Calculated properties

When spinel NiFeAlO4 (Imma, #74) is calculated with PBE, the largest atomic moment is 3.41 μB, the magnetisation is 0.50 T and the lead of parallel spins over the best other order is -266 meV per magnetic atom. In the lab, NiFeAlO4 (spinel, Fd-3m) shows a saturation magnetisation of 0.09 T.